Simulation summary

Ga2AlNSb2 (I-4m2); PET-OMat-S (machine-learned potential); volume of the conventional unit cell 252.4 Å³; number of formula units Z 2; volume per atom 21.03 Å³
GeHfO4 (F-43m, No. 216); SevenNet-l3i5 (machine-learned potential); volume of the conventional unit cell (Z = 4) 614.8 Å³
LaMnAl (P4/nmm, No. 129); DFT (r2SCAN); volume of the conventional unit cell 148.8 Å³; number of atoms in the cell 6; volume per atom 24.80 Å³
Nb3Si2 (P4/mbm, No. 127); DFT (r2SCAN); volume of the conventional unit cell (Z = 2) 158.5 Å³; volume per atom 15.85 Å³
Ba4Fe5O11 (P1, No. 1); r2SCAN+U; volume of the conventional unit cell (Z = 1) 318.2 Å³; volume per atom 15.91 Å³
MgZn (Pm-3m, No. 221); AM05; volume of the conventional unit cell 34.72 Å³; number of formula units Z 1
Cd2TeS (I-42d); r2SCAN+rVV10; volume of the conventional unit cell 470.9 Å³; number of formula units Z 4
Cs2ZnSnTeSe3 (Cm, No. 8); hybrid DFT (HSE06); volume of the conventional unit cell 559.7 Å³; number of atoms in the cell 16